Simulation summary

With DFT-r2SCAN, we obtain for Ba2Ni3As4 (space group Fmmm) a unit cell volume (Z = 4) of 821.5 Å³ and a volume per atom of 22.82 Å³.

With r²SCAN+rVV10, we obtain for CuIn3Se5 (space group #1) a unit cell volume (Z = 1) of 240.0 Å³.

Calculations on HfNi5 (space group #191) with DFT-r2SCAN yield a unit cell volume (6 atoms) of 74.10 Å³.

With DFT-r2SCAN, we obtain for CaCoGe (space group #129) a unit cell volume of 114.5 Å³ and a number of formula units Z of 2.

Calculations on Mn2GaC MAX phase (space group #194) with r²SCAN+rVV10 yield a unit cell volume of 89.44 Å³ and a number of atoms in the cell of 8.

Calculations on Sc2Tl2C (space group #164) with DFT-PBEsol yield a unit cell volume (Z = 1) of 97.35 Å³.

Calculations on Hf2V3Ni (space group #166) with optB88-vdW yield a unit cell volume (hexagonal axes, Z = 3) of 280.0 Å³.

With DFT (LDA), we obtain for rutile PbO2 a unit cell volume of 82.62 Å³ and a number of atoms in the cell of 6.

Calculations on HfRh2Zn (space group #123) with HSEsol+SOC yield a unit cell volume (Z = 1) of 58.56 Å³ and a volume per atom of 14.64 Å³.

With DFT-r2SCAN, we obtain for La2Be2GeO7 (space group #113) a unit cell volume (24 atoms) of 292.8 Å³.

Calculations on SrThCu2Ge2N2 (space group #99) with DFT-PBEsol yield a unit cell volume (Z = 1) of 126.9 Å³ and a volume per atom of 15.86 Å³.

With DFT-PBE, we obtain for Ru2CoNi (space group #156) a unit cell volume (4 atoms) of 50.23 Å³.

Calculations on HfMo3N4 (space group #12) with PET-MAD-S 1.6 (machine-learned potential) yield a unit cell volume (Z = 2) of 167.9 Å³ and a volume per atom of 10.50 Å³.

Calculations on Nb5Te4 (space group I4/m) with DFT-r2SCAN yield a unit cell volume of 399.4 Å³ and a number of formula units Z of 2.

Calculations on K2Mg2AsBi (space group #99) with MN15 yield a unit cell volume (6 atoms) of 183.4 Å³.

With DFT-r2SCAN, we obtain for YInN2 (space group #156) a unit cell volume of 1211 Å³ and a number of atoms in the cell of 80.

Calculations on InBr (space group Cmcm) with DFT-r2SCAN yield a unit cell volume (8 atoms) of 260.3 Å³.

With HSE06+D3, we obtain for Cu2ZnSiTe2S2 (space group C2) a unit cell volume (16 atoms) of 338.7 Å³ and a volume per atom of 21.17 Å³.

Calculations on rock-salt MnO with BEEF-vdW yield a unit cell volume (8 atoms) of 90.16 Å³.

Calculations on Ga3AlSb4 (space group Pm) with HISS yield a unit cell volume of 228.0 Å³ and a number of formula units Z of 1.

Calculations on AlGa3O6 (space group R-3) with MACE-MPA-0 (machine-learned potential) yield a unit cell volume (hexagonal axes) of 579.1 Å³, a number of formula units Z of 6 and a volume per atom of 9.652 Å³.

Calculations on CsRb4F5 (space group #12) with PET-MAD-S 1.6+D3(BJ) (machine-learned potential) yield a unit cell volume (20 atoms) of 456.0 Å³.

With PET-OMat-S (machine-learned potential), we obtain for wurtzite-derived Zn3MoN4 a unit cell volume (16 atoms) of 199.7 Å³.

Calculations on Co3O2(BO3) (space group P2/m) with r²SCAN+U yield a unit cell volume (Z = 2) of 169.9 Å³ and a volume per atom of 9.440 Å³.